Simulation summary

compound, symmetry, theory, Np 6d PDOS at E_F (states/eV/Np atom), Np 5f PDOS at E_F (states/eV/Np atom), F 2p PDOS at E_F (states/eV/F atom)
CsNp2F8, C2/m, r2SCAN+U, 0.036, 3.96, 0.050